Calculated properties

1. trigonal Ba2CaTe3 (P-3m1, no. 164): GLLB-SC calculated band gap 3.1 eV
2. tetragonal Y4HfZn5 (P4/mmm, no. 123): r²SCAN (remark: metallic, and in good metals electrons carry most of the heat) bulk over shear modulus 1.81, longitudinal sound speed 4.40 km/s, transverse sound speed 2.48 km/s, mean sound speed 2.76 km/s, Debye temperature 295 K, minimum lattice thermal conductivity 0.67 W/(m K)
3. zinc blende ZnS (F-43m, no. 216), Ar_i migration, neutral charge state: r²SCAN (remark: The lowest form's or the saddle's largest moves, in the smaller cell and then in HSE06, add up to over 0.8 Å, so HSE06's value is less sure) migration barrier (in all three dimensions) 0.08 eV
4. Cd6Te5Se (Cm): HSE06 (remark: without LO-TO splitting) highest zone-center phonon frequency 172 cm⁻¹
5. monoclinic Ca2RhNbO6 (P2_1/c, no. 14), at 600 K: r²SCAN median free path (heat carriers) 17 nm, median speed (heat carriers) 3.7 km/s, median lifetime (heat carriers) 3.9 ps
6. triclinic AgS2O7 (P-1, no. 2): r²SCAN electrons per atom (filled shells, Ag 4d) 9.4, band centre from the valence band top (filled shells, Ag 4d) -2.42 eV, electrons per atom (filled shells, S 3p) 1.3, band centre from the valence band top (filled shells, S 3p) -6.85 eV, electrons per atom (filled shells, O 2p) 4.8, band centre from the valence band top (filled shells, O 2p) -3.53 eV
7. rhombohedral SrVF6 (R-3m, no. 166): SevenNet-0 (machine-learned potential) volume 13 Å³ per atom
8. HfTi4N4 (I4/m): r²SCAN+rVV10 formation energy -1.8 eV per atom
9. vlodavetsite (Ca2Al(SO4)2ClF2·4H2O), (101) face, outermost layer a half layer of Cl, subsurface H, from the bulk band edges: HSE06 surface ionization energy 8.4 eV
10. monoclinic TeSe5 (C2, no. 5): HSE06 + spin-orbit coupling undoped Seebeck coefficient with scattering by density of states (900 K) -575 μV/K
11. LaCoH6 (R-3m): r²SCAN (remark: without LO-TO splitting) highest zone-center phonon frequency 1976 cm⁻¹
12. cubic Ta2CrRu (Fm-3m, no. 225): r²SCAN density of states within about 0.2 eV of the Fermi level 0.250 states/eV per atom, mean Fermi velocity 4.845 10⁵ m/s
13. hexagonal V3Sb2S6 (P6_3/mcm, no. 193): r²SCAN quadrupole coupling size (V) 5.23 MHz, highest NQR line (V) 1.09 MHz
14. rhombohedral NiHfS3 (R3c, no. 161): r²SCAN+rVV10 net magnetic moment 0.0 μB per atom
15. ZnSnAsP (I212121): r²SCAN static dielectric constant 14
16. triclinic FeGe3 (P-1, no. 2), neutral Ge vacancy (site 2 of 3), 32-atom cell, Fe-rich: BEEF-vdW (remark: doubtful: it includes the strain energy of another functional's geometry) formation energy 0.7 eV
17. monoclinic Sr4PtIn (C2/c, no. 15): r²SCAN field gradient Vzz (In) 8.00 ×10²¹ V/m², field gradient's asymmetry (In) 0.59, quadrupole coupling size (In) 149 MHz, highest NQR line (In) 24.2 MHz
18. monoclinic Sb2O3 (P2_1/c, no. 14), -3.6% biaxial strain in the (010) plane, other dimensions held: rVV10 energy relative to the unstrained cell 20.40 meV/atom, mean in-plane stress, positive in tension -5.892 GPa
19. Ti2N(111)–AgMg(110) interface: r²SCAN+rVV10 work of separation 2.19 J/m², work of adhesion (at most twice the metal's surface energy) 2.18 J/m², contact angle 0 degrees, spacing 2.20 Å
20. rhombohedral NaSnP (R3m, no. 160): r²SCAN+rVV10 volume 26 Å³ per atom
21. trigonal ZnSiTeO6 (P-31c, no. 163): r²SCAN calculated least direct gap 3.53 eV, calculated band gap with spin-orbit coupling 3.33 eV
22. rhombohedral Sr3Rh2O6 (R-3c, no. 167), at 300 K: r²SCAN lattice thermal conductivity (a) 3.9 W/(m K), lattice thermal conductivity (b) 3.9 W/(m K), lattice thermal conductivity (c) 6.9 W/(m K)
23. hexagonal Y8Ni (P-62m, no. 189): HSE06 density of states within about 0.2 eV of the Fermi level 0.882 states/eV per atom
24. Bi2O2Te (I4/mmm), +1.6% biaxial strain in the (001) plane, other dimensions held: MACE-MPA-0 (machine-learned potential) (remark: without LO-TO splitting) highest zone-center phonon frequency 378 cm⁻¹
25. tetragonal DyOI (P4/nmm, no. 129): r²SCAN+rVV10 formation energy -3.1 eV per atom
26. orthorhombic MgSnPSb (I2_12_12_1, no. 24): PET-OMAD-S (machine-learned potential) formation energy -0.2 eV per atom
27. LaRuRhB2 (F222): r²SCAN nearest neighbours (Ru–B) 2.08 Å, nearest neighbours (Rh–B) 2.12 Å, nearest neighbours (La–B) 2.94 Å
28. tetragonal MnCoGa2 (P4/mmm, no. 123): r²SCAN shear modulus 68.7 GPa, Young's modulus 172 GPa, Poisson ratio 0.25, density 8.22 g/cm³, hydrostatic bulk modulus 117 GPa, universal anisotropy index 1.4
29. orthorhombic BiRhHf15Ti7O48 (Cmm2, no. 35): r²SCANh calculated band gap with spin-orbit coupling 1.75 eV, density 7.99 g/cm³, energy above competing phases 67 meV/atom
30. V(100)/1L-PtTe2 junction: r²SCAN+rVV10 (remark: the sheet didn't stay whole) unrelaxed work of separation 3.77 J/m², spacing 1.99 Å, work function of the contact 3.80 eV, change of vacuum level on adding the sheet 0.777 eV
31. tetragonal BeCdSn2P4 (I-4, no. 82), neutral Cd vacancy, Cd-rich: r²SCAN unrelaxed formation energy 3.47 eV
32. amorphous Hf90Al10 oxide: r²SCAN+rVV10 (remark: a learned potential made the glass) electronic dielectric constant 4.22, static dielectric constant 18.5